compound & space group & theory & result \\
\hline
tetragonal AlNaSe$_2$ & I$\bar{4}$2d, #122 & r²SCAN+rVV10 & cell volume V 408.5 Å³; number of formula units Z 4 \\
NaAg4F5 & I4/m & r2SCAN & unit-cell volume 274.2 Å³; number of atoms in the cell 20 \\